cubic Rb2Se(110) with a tetragonal BaTiO3(110) overlayer by r2SCAN+rVV10 => work of separation (WoS) 0.79 J/m², shortest distance across the interface 2.77 Å, interface dipole Δ 1.05 eV
Fe(110)/ZnO(10−10) interface by r2SCAN+rVV10 (remark: this method failed a lab check: a work of adhesion's change between two substrates) => interfacial cleavage energy 2.15 J/m², work of adhesion Wad (at most 2γ_metal) 2.15 J/m², contact angle 104 deg
Pnma PdSi(111) on F-43m AlSb(110) by r2SCAN+rVV10 (remark: this method failed a lab check: work of separation) => work of separation (WoS) 1.41 J/m²
I41/amd Sn(110) on Cmc21 MoP2(111) by r2SCAN+rVV10 => work of separation (WoS) 1.55 J/m², shortest distance across the interface 2.58 Å, CPD -0.332 eV
orthorhombic ScAlO3(110) with an orthorhombic SrSi6N8(100) overlayer by r2SCAN+rVV10 => work of separation (WoS) 3.10 J/m², shortest distance across the interface 1.67 Å, interface dipole Δ -0.0437 eV
hexagonal MoTe2(0001) with a cubic Rb2TeCl6(111) overlayer by r2SCAN+rVV10 => work of separation (WoS) 0.272 J/m², shortest distance across the interface 3.83 Å, interface dipole Δ -0.115 eV
Im-3m Li(100) on P42/n Zr3Si(100) by r2SCAN+rVV10 => work of separation (WoS) 1.81 J/m², shortest distance across the interface 2.51 Å, CPD -0.738 eV
tetragonal ZnF2(110) with a tetragonal Ni3P(110) overlayer by r2SCAN+rVV10 (remark: this method failed a lab check: work of separation) => work of separation (WoS) 0.62 J/m²